Q: What does r2SCAN meta-GGA give for Fr4NaHg3F12 (space group Im-3m, No. 229)?
A: The spin contribution to the total magnetic moment with SOC is 0.94 μB per formula unit.

Q: What does r2SCAN meta-GGA give for Ti5WSn2 (space group I4/mmm, No. 139)?
A: The spin contribution to the total magnetic moment with SOC is 0.48 μB per formula unit.